First-principles data

At the r2SCAN level, Li₂Ba₂LaP₂ in R3̄m, rhombohedral shows a unit cell volume (hexagonal axes, Z = 3) of 634.0 Å³.
At the r2SCAN level, ilmenite-type LiTaO3 in R-3 shows a unit cell volume (hexagonal axes) of 335.2 Å³ and a number of formula units Z of 6.
At the Stillinger-Weber (force field) level, Hg₄ZnSe₄Te in Imm2, orthorhombic shows a unit cell volume of 562.1 Å³ and a number of atoms in the cell of 20.
At the r2SCAN+rVV10 level, HfSe in P-6m2 shows a conventional cell volume of 38.20 Å³ and a number of atoms in the cell of 2.